Simulation summary

formula	space group	method	result
Sr₂Mg₃Ag	R3̄m, No. 166	r2SCAN	imaginary dielectric function ε_2 (interband only) at 3 eV 3.3; imaginary dielectric function ε_2 (interband only) at 5 eV 3.1
Y₂IrZn	Amm2, No. 38	r2SCAN	imaginary dielectric function ε_2 (interband only) at 3 eV 11; imaginary dielectric function ε_2 (interband only) at 5 eV 4.9
Pd₄Cu₃Zn₂	P3̄m1, No. 164	r2SCAN	imaginary dielectric function ε_2 (interband only) at 3 eV 8.7; imaginary dielectric function ε_2 (interband only) at 5 eV 5.0
SrP5	Pnma	r2SCAN	imaginary dielectric function ε_2 (interband only) at 3 eV 8.9; imaginary dielectric function ε_2 (interband only) at 5 eV 12
ZrTaCo	Fddd, No. 70	r2SCAN	imaginary dielectric function ε_2 (interband only) at 3 eV 19; imaginary dielectric function ε_2 (interband only) at 5 eV 11
ScSnH	P6̄m2, No. 187	r2SCAN	imaginary dielectric function ε_2 (interband only) at 0.5 eV 0.00; imaginary dielectric function ε_2 (interband only) at 0.75 eV 1.0; imaginary dielectric function ε_2 (interband only) at 1 eV 7.0; imaginary dielectric function ε_2 (interband only) at 1.25 eV 14; imaginary dielectric function ε_2 (interband only) at 1.5 eV 12; imaginary dielectric function ε_2 (interband only) at 2 eV 17
CoGaAl	Pnma, No. 62	r2SCAN	imaginary dielectric function ε_2 (interband only) at 3 eV 12; imaginary dielectric function ε_2 (interband only) at 5 eV 12
CoNi₄Cu	P4/mmm, No. 123	r2SCAN	imaginary dielectric function ε_2 (interband only) at 3 eV 12; imaginary dielectric function ε_2 (interband only) at 5 eV 4.2
BaCa₃Ni	Pm3̄m, No. 221	r2SCAN	imaginary dielectric function ε_2 (interband only) at 0.5 eV 30; imaginary dielectric function ε_2 (interband only) at 0.75 eV 29; imaginary dielectric function ε_2 (interband only) at 1 eV 21; imaginary dielectric function ε_2 (interband only) at 1.25 eV 22; imaginary dielectric function ε_2 (interband only) at 1.5 eV 17; imaginary dielectric function ε_2 (interband only) at 2 eV 9.3
Ta₃W	Immm, No. 71	r2SCAN	imaginary dielectric function ε_2 (interband only) at 3 eV 17; imaginary dielectric function ε_2 (interband only) at 5 eV 16
SrAu9Al3	C2/m	r2SCAN	imaginary dielectric function ε_2 (interband only) at 0.5 eV 100; imaginary dielectric function ε_2 (interband only) at 0.75 eV 83; imaginary dielectric function ε_2 (interband only) at 1 eV 56; imaginary dielectric function ε_2 (interband only) at 1.25 eV 36; imaginary dielectric function ε_2 (interband only) at 1.5 eV 26; imaginary dielectric function ε_2 (interband only) at 2 eV 14
La₃Ga₂	P4/mbm, No. 127	r2SCAN	imaginary dielectric function ε_2 (interband only) at 3 eV 7.4; imaginary dielectric function ε_2 (interband only) at 5 eV 7.9
NaCl-type NdS	-	r2SCAN	imaginary dielectric function ε_2 (interband only) at 0.5 eV 3.8; imaginary dielectric function ε_2 (interband only) at 0.75 eV 1.5; imaginary dielectric function ε_2 (interband only) at 1 eV 0.96; imaginary dielectric function ε_2 (interband only) at 1.25 eV 0.89; imaginary dielectric function ε_2 (interband only) at 1.5 eV 0.79; imaginary dielectric function ε_2 (interband only) at 2 eV 0.74
Sc₃TiPt₁₂	P4/mmm, No. 123	r2SCAN	imaginary dielectric function ε_2 (interband only) at 3 eV 31; imaginary dielectric function ε_2 (interband only) at 5 eV 8.4
La6CoRh2Ir	R3	r2SCAN	imaginary dielectric function ε_2 (interband only) at 3 eV 15; imaginary dielectric function ε_2 (interband only) at 5 eV 6.7
Rh₅Al₆	Immm, No. 71	r2SCAN	imaginary dielectric function ε_2 (interband only) at 3 eV 9.3; imaginary dielectric function ε_2 (interband only) at 5 eV 6.3